Simulation summary

We ran r²SCAN+rVV10 on Ba2CaPd3Sb4 [P-4m2] and found that its elastic constant C11 is 93.3 GPa, its elastic constant C12 is 55.3 GPa, its elastic constant C13 is 52.6 GPa, its elastic constant C33 is 91.5 GPa, its elastic constant C44 is 25.9 GPa and its elastic constant C66 is 26.4 GPa.
We ran r2SCAN meta-GGA on Y2AgC [P21/m] and found that its NN Y–C separation is 2.48 angstrom and its NN Y–Ag separation is 3.04 angstrom.
When YV6Sn2Ge4 [P6/mmm] is calculated with r2SCAN meta-GGA, the EFG V_zz (Y) is -3.44 ×10²¹ V/m², the yttrium electric field gradient (EFG) asymmetry parameter is 0.00, the EFG V_zz (V) is -6.66 ×10²¹ V/m², the vanadium electric field gradient (EFG) asymmetry parameter is 0.88, the V NQCC (absolute value) is 8.38 MHz and the highest NQR transition frequency for V is 1.65 MHz.
We ran r²SCAN+SOC on NbWB2 [Pmc21] and found that its cell volume per atom is 10.8 Å3/atom.
We ran HSE06 hybrid DFT on TbInO3 (terbium indate) [P63cm] (on the r2SCAN structure) (remark: 4f levels left out) and found that its calculated bandgap energy is 3.53 eV.
We ran r2SCAN meta-GGA on ScBO3 [C2/c] and found that its shear modulus is 111 GPa and its modulus of elasticity is 280 GPa.
When B6C [R-3m] is calculated with r²SCAN + SOC (remark: The undoped crystal's own electrons and holes change the coefficient by 10 μV/K or more up to 10²¹ per cm³ at 300 K, up to 10²¹ at 600 K and up to 10²¹ at 900 K, and the second set's often at heavier doping and lower temperature too. Those values hang on the overlap, and on giving electrons and holes the same relaxation time. r2SCAN can close a real gap), the undoped electrical conductivity over relaxation time at 300 K is 42 ×10¹⁸ per Ω m s, the undoped electrical conductivity over relaxation time at 600 K is 48 ×10¹⁸ per Ω m s and the undoped electrical conductivity over relaxation time at 900 K is 54 ×10¹⁸ per Ω m s.
We ran r²SCAN+rVV10 on a PtSn2 (111) [Fm-3m]/Rh (111) [Fm-3m] junction and found that its work of separation per unit area is 2.81 J/m2, its minimum interfacial distance is 2.63 angstrom and its contact potential difference Φ(PtSn2) − Φ(Rh) is -0.92 eV.
We ran r2SCAN meta-GGA on LiAcP4O12 [C2/c] and found that its E_f is -2.69 eV per atom.
When electrons in LiSO3F [C2/m] is calculated with r²SCAN + SOC, the S at carrier concentration 1e+18 cm⁻³ and T = 300 K is -438 μV K⁻¹, the S at carrier concentration 1e+19 cm⁻³ and T = 300 K is -245 μV K⁻¹ and the S at carrier concentration 1e+20 cm⁻³ and T = 300 K is -87 μV K⁻¹.
We ran r2SCAN meta-GGA on the (110) facet of Fe2Co [I4/mmm] and found that its WF is 4.88 eV.
We ran r²SCAN+rVV10 on Cs5PtBi2 [R-3m] and found that its modulus of the Pt atomic spin moment with SO coupling is 0.22 μ_B.
We ran r²SCAN+U on Cu5O2(PO4)2 [P-1] (temperature: 300) (remark: without scattering by spins) and found that its maximum directional κ_L at 300 K from the r2SCAN+U phonon Boltzmann transport equation is 2.07 W/m-K, its orientation-averaged κ_ph at 300 K with all elements monoisotopic (Boltzmann transport, r2SCAN with a Hubbard U correction) is 1.53 W/m-K, its lattice thermal conductivity along the a axis at 300 K from the Boltzmann transport equation with r2SCAN+U is 1.75 W/m-K, its b-axis κ_L at 300 K from the phonon BTE with r2SCAN+U is 1.58 W/m-K and its c-axis lattice thermal conductivity at 300 K from the Boltzmann transport equation with r2SCAN+U is 1.39 W/m-K.
We ran r²SCAN+U on Mn2O(BO3) [P21/c] and found that its NN B–O separation is 1.35 angstrom and its NN Mn–O separation is 1.89 angstrom.
When Ba3LaV4O12 [Im-3m] is calculated with r2SCAN meta-GGA, the magnetic moment is 0.00 μB/atom.
We ran r2SCAN meta-GGA on the (201) facet of Nb2FeB2 [P4/mbm] (B-terminated, with Nb beneath) and found that its mean tensile surface stress (τ_11 + τ_22)/2 is 3.3 N/m.
We ran HSE06 hybrid DFT on AlB5N6 [P3m1] (+2.25% biaxial strain in the (0001) plane) and found that its calculated direct gap E_g,dir is 6.800 eV.
When Pd2Ag2AuIn2 [C2/m] is calculated with r2SCAN meta-GGA, the occupation n_5s per In atom is 1.2, the mean energy of the filled indium 5s states measured from the Fermi level is -5.99 eV, the occupation n_5p per In atom is 2.2 and the mean energy of the filled indium 5p states measured from the Fermi level is -3.64 eV.
We ran r²SCAN+rVV10 on a ZrSi2 (021) [Cmcm]/RbTbSe2 (10-14) [R-3m] junction and found that its minimum interfacial distance is 2.95 angstrom and its dipole potential step across the interface is 1.22 eV.
We ran r²SCAN+rVV10 on a WC (11-20) [P-6m2]/CaPtF6 (01-12) [R-3] junction (remark: this method failed a lab check: work of separation) and found that its work of separation per unit area is 2.94 J/m2.
When KSnSb [P63mc] (temperature: 600, bands: hse06, carriers: electrons, doping: 19) is calculated with strained cells' stresses (r²SCAN+rVV10), the longitudinal modulus M passed to AMSET is 47 GPa.
We ran r²SCAN + SOC on WMoSe4 [Cmm2] (remark: The undoped crystal's own electrons and holes change the coefficient by 10 μV/K or more up to 10¹⁸ per cm³ at 900 K, and the second set's often at heavier doping and lower temperature too. Those values hang on the gap, and on giving electrons and holes the same relaxation time. r2SCAN usually makes a gap too narrow. HSE06 gives these bands a gap of 1.43 eV) and found that its undoped electrical conductivity over relaxation time along the a axis at 600 K is 0.00024 ×10¹⁸ per Ω m s, its undoped electrical conductivity over relaxation time along the a axis at 900 K is 0.015 ×10¹⁸ per Ω m s, its b-axis electrical conductivity per relaxation time σ/τ of the undoped material at 600 K is 0.00023 ×10¹⁸ per Ω m s, its b-axis electrical conductivity per relaxation time σ/τ of the undoped material at 900 K is 0.013 ×10¹⁸ per Ω m s, its conductivity-to-relaxation-time ratio (undoped, c direction, 600 K) is 0.00021 ×10¹⁸ per Ω m s and its conductivity-to-relaxation-time ratio (undoped, c direction, 900 K) is 0.015 ×10¹⁸ per Ω m s.
When Rb2MnF4 [Fmmm] is calculated with MACE-MPA-0+D3(BJ) (machine-learned potential), the cell volume per atom is 18.6 Å3/atom.
When Ba4AgP [P4/mmm] is calculated with r2SCAN meta-GGA, the absorption cross section per unit volume of a small sphere in water from 400 to 700 nm is 14 μm²/μm³ and the absorption cross section per unit volume of a small sphere in water from 700 to 1350 nm is 19 μm²/μm³.
When churchite-type YPO4·2H2O is calculated with G0W0 with spin-orbit coupling, the calculated bandgap energy is 9.28 eV.
When Co3Ir4Sb [P4/mmm] is calculated with r²SCAN with spin-orbit coupling in second variation, the r2SCAN m_orb at the site with the largest local moment is 0.052 μ_B.
When C15H13N3O2S [P-1] is calculated with r²SCAN+rVV10, the density of states effective mass for electrons is 8.3 m0, the effective density of states in the conduction band at 300 K is 6e+20 per cm³, the energy distance from the lowest conduction band to the next is 0.22 eV, the m_h* is 15 m0, the density of states effective mass of holes is 11 m0 and the hole effective density of states (Nv) at 300 K is 8.9e+20 per cm³.
When BaBe2N2 [I4/mcm] is calculated with r2SCAN meta-GGA, the K/G is 1.65, the longitudinal wave speed c_L is 6.47 km s⁻¹, the v_t is 3.75 km s⁻¹, the average acoustic velocity is 4.16 km s⁻¹, the characteristic Debye temperature Θ is 521 K and the theoretical minimum κ_L is 1.4 W/m-K.
When Zr2CuPdAl2 [C2/m] is calculated with HISS, the density of states within about 0.2 eV of the Fermi energy is 0.385 states/eV per atom, the spin polarization near the Fermi level is 4.48 % and the maximum local spin moment is 0.794 μ_B.
We ran r2SCAN meta-GGA on AgCd2Ga [R3m] (on the lattice of AgZn2Ga) (remark: without LO-TO splitting) and found that its highest-frequency Γ mode without LO–TO splitting is 257 cm-1.
We ran r²SCAN+U on trirutile manganese antimonate and found that its modulus of the Mn atomic spin moment with SO coupling is 4.18 μ_B.
We ran r2SCAN meta-GGA on RbLiHgF6 [P312] and found that its cell volume per atom is 17.4 Å3/atom.